Simulation summary

Within r2SCAN+rVV10, non-crystalline SiCaON (29.9 at.% Si, 7.9 at.% Ca, 51 at.% O and 11.2 at.% N) (remark: a learned potential made the glass) is found to have a Cahill-Pohl minimum thermal conductivity at 300 K of 1.1 W/(m K), a Cahill-Pohl minimum thermal conductivity at high temperature of 1.3 W/(m K), a longitudinal speed of sound of 5.99 km/s and a transverse speed of sound of 3.48 km/s. non-crystalline AlHfON (35.1 at.% Al, 8.8 at.% Hf, 28.1 at.% O and 28.1 at.% N) was studied in r2SCAN+rVV10 (remark: a learned potential made the glass), where its Cahill-Pohl minimum thermal conductivity at 300 K equals 1.3 W/(m K), its Cahill-Pohl minimum thermal conductivity at high temperature equals 1.6 W/(m K), its longitudinal speed of sound equals 6.98 km/s and its transverse speed of sound equals 3.85 km/s. Within r2SCAN+rVV10, amorphous Ge40Sb14Te46 (remark: a learned potential made the glass; its conductivities tend to be high) is found to have a Cahill-Pohl minimum thermal conductivity at 300 K of 0.30 W/(m K), a Cahill-Pohl minimum thermal conductivity at high temperature of 0.30 W/(m K), a longitudinal speed of sound of 2.55 km/s and a transverse speed of sound of 1.40 km/s. Within r2SCAN+rVV10, non-crystalline S-Te-Sb-Se (26 at.% Te, 24 at.% Sb and 22 at.% Se, balance S) (remark: a learned potential made the glass; its conductivities tend to be high) is found to have a Cahill-Pohl minimum thermal conductivity at 300 K of 0.27 W/(m K), a Cahill-Pohl minimum thermal conductivity at high temperature of 0.27 W/(m K), a longitudinal speed of sound of 2.33 km/s and a transverse speed of sound of 1.24 km/s. amorphous In70Ge30 oxide was studied in r2SCAN+rVV10 (remark: a learned potential made the glass), where its Cahill-Pohl minimum thermal conductivity at 300 K equals 0.91 W/(m K), its Cahill-Pohl minimum thermal conductivity at high temperature equals 1.0 W/(m K), its longitudinal speed of sound equals 4.97 km/s and its transverse speed of sound equals 2.54 km/s. Within r2SCAN+rVV10, non-crystalline Te-S-Sb (38 at.% S and 13 at.% Sb, balance Te) (remark: a learned potential made the glass; its conductivities tend to be high) is found to have a Cahill-Pohl minimum thermal conductivity at 300 K of 0.27 W/(m K), a Cahill-Pohl minimum thermal conductivity at high temperature of 0.27 W/(m K), a longitudinal speed of sound of 2.34 km/s and a transverse speed of sound of 1.26 km/s. Within r2SCAN+rVV10, an amorphous solid of 100.0% C by atoms, at 2.3 g/cm³ (remark: a learned potential made the glass) is found to have a Cahill-Pohl minimum thermal conductivity at 300 K of 1.8 W/(m K), a Cahill-Pohl minimum thermal conductivity at high temperature of 3.6 W/(m K), a longitudinal speed of sound of 12.5 km/s and a transverse speed of sound of 7.23 km/s. Within r2SCAN+rVV10, non-crystalline Zr-Si-O (cation ratio Zr:Si = 83:17) (remark: a learned potential made the glass) is found to have a Cahill-Pohl minimum thermal conductivity at 300 K of 1.1 W/(m K), a Cahill-Pohl minimum thermal conductivity at high temperature of 1.3 W/(m K), a longitudinal speed of sound of 6.03 km/s and a transverse speed of sound of 3.10 km/s.